{"compound": "CrMnCoGa", "space_group": "Imm2", "method": "DFT-r2SCAN", "cell volume V (8 atoms) [Å³]": 102.9}
{"compound": "NaBiS2", "space_group": "R-3m", "method": "optB88-vdW", "cell volume V (hexagonal axes, Z = 3) [Å³]": 294.5}
{"compound": "AgAl3", "space_group": "P-6m2", "method": "EAM (force field)", "cell volume V (4 atoms) [Å³]": 67.31, "volume per atom [Å³]": 16.83}
{"compound": "Ga₄InAsP₄", "space_group": "I4̄", "method": "PET-OMat-S+D3(BJ) (machine-learned potential)", "cell volume V [Å³]": 433.7, "number of formula units Z": 2, "volume per atom [Å³]": 21.69}